Computed values

compound; space group; theory; result
monoclinic Na₃LiU₂S₆; C2/m, No. 12; r2SCAN; "distance between the nearest uranium and sulfur atoms 2.70 Å; distance between the nearest lithium and sulfur atoms 2.81 Å; distance between the nearest sodium and sulfur atoms 2.85 Å"
tetragonal LaNi₄Zn₈; I4/mmm, No. 139; r2SCAN; "distance between the nearest nickel and zinc atoms 2.49 Å; distance between the nearest lanthanum and zinc atoms 2.99 Å"
tetragonal Pr₃Si₆N₁₁; P4bm, No. 100; r2SCAN; "distance between the nearest silicon and nitrogen atoms 1.68 Å; distance between the nearest praseodymium and nitrogen atoms 2.50 Å"
orthorhombic ordered LaIn₀.₅Al₁.₅; Fmmm, No. 69; r2SCAN; "first-neighbor distance r(Al–Al) 2.56 Å; distance between the nearest indium and aluminum atoms 2.67 Å; distance between the nearest lanthanum and aluminum atoms 3.41 Å; distance between the nearest lanthanum and indium atoms 3.45 Å"